First-principles data

* Na₂HgCdF₆ (No. 14): r²SCAN electrons per atom (filled shells, Hg 5d) 9.9, band centre from the valence band top (filled shells, Hg 5d) -3.94 eV, electrons per atom (filled shells, Cd 4d) 9.9, band centre from the valence band top (filled shells, Cd 4d) -5.43 eV, electrons per atom (filled shells, F 2p) 5.8, band centre from the valence band top (filled shells, F 2p) -2.33 eV
* Hf₅GaSb₃ (No. 193): r²SCAN electrons per atom (filled shells, Hf 5d) 3.3, band centre from the Fermi level (filled shells, Hf 5d) -2.58 eV, electrons per atom (filled shells, Ga 4s) 1.1, band centre from the Fermi level (filled shells, Ga 4s) -7.17 eV, electrons per atom (filled shells, Ga 4p) 2.3, band centre from the Fermi level (filled shells, Ga 4p) -3.17 eV
* Hf7N8 (P-1): r²SCAN electrons per atom (filled shells, Hf 5d) 2.2, band centre from the Fermi level (filled shells, Hf 5d) -4.74 eV, electrons per atom (filled shells, N 2p) 4.1, band centre from the Fermi level (filled shells, N 2p) -5.07 eV
* NiIr₂Pd (No. 166): r²SCAN electrons per atom (filled shells, Ni 3d) 8.7, band centre from the Fermi level (filled shells, Ni 3d) -2.16 eV, electrons per atom (filled shells, Ir 5d) 7.9, band centre from the Fermi level (filled shells, Ir 5d) -3.49 eV, electrons per atom (filled shells, Pd 4d) 9.2, band centre from the Fermi level (filled shells, Pd 4d) -3.23 eV